DFT results

Crystal, Space group, Method, Result
EuGdAuTe₃, P2₁/m, r²SCAN+rVV10, V_zz(Eu) -5.69 ×10²¹ V/m²; Eu-site field-gradient asymmetry parameter 0.76; absolute value of the nuclear quadrupole coupling constant of europium 124 MHz; max. NQR freq. (Eu) 34.2 MHz; V_zz(Gd) 2.94 ×10²¹ V/m²; Gd-site field-gradient asymmetry parameter 0.99
Hf2TaTe6, C2/m, r²SCAN+rVV10, V_zz(Hf) -13.1 ×10²¹ V/m²; Hf-site field-gradient asymmetry parameter 0.18; absolute value of the nuclear quadrupole coupling constant of hafnium 1064 MHz; max. NQR freq. (Hf) 227 MHz; V_zz(Ta) -17.2 ×10²¹ V/m²; Ta-site field-gradient asymmetry parameter 0.41
Y₂Mg₂Ru, I4/mmm, r2SCAN, V_zz(Y) 1.18 ×10²¹ V/m²; Y-site field-gradient asymmetry parameter 0.00; V_zz(Mg) 0.03 ×10²¹ V/m²; V_zz(Ru) 5.48 ×10²¹ V/m²; Ru-site field-gradient asymmetry parameter 0.00; absolute value of the nuclear quadrupole coupling constant of ruthenium 61.0 MHz
Rb₂PaI₅Cl, I4mm, r²SCAN+rVV10, V_zz(Rb) 0.60 ×10²¹ V/m²; Rb-site field-gradient asymmetry parameter 0.20; absolute value of the nuclear quadrupole coupling constant of rubidium 1.92 MHz; max. NQR freq. (Rb) 0.968 MHz; V_zz(Cl) 0.69 ×10²¹ V/m²; Cl-site field-gradient asymmetry parameter 0.00